1. Fe3Co (P4/mmm): r2SCAN conventional cell volume (Z = 1) 45.84 Å³
2. Co2FeSi (Fm-3m): PBE conventional cell volume (Z = 4) 177.4 Å³, volume per atom 11.09 Å³
3. KTe (dipotassium ditelluride) (Pbam): r2SCAN conventional cell volume (8 atoms) 288.5 Å³, volume per atom 36.06 Å³
4. ordered SrPb2Te1.5Se1.5 (C2/m): HISS conventional cell volume (24 atoms) 783.8 Å³
5. Y2InGaAl2N6 (P1): PBE conventional cell volume 166.0 Å³, number of formula units Z 1
6. Nb3ReSe8 (Cm): r²SCAN+rVV10 conventional cell volume (Z = 2) 519.6 Å³, volume per atom 21.65 Å³
7. MgZnS2 (R3m): TM conventional cell volume (hexagonal axes) 249.8 Å³, number of formula units Z 3
8. K8Rh3O8 (C2/m): r2SCAN conventional cell volume 789.3 Å³, number of formula units Z 2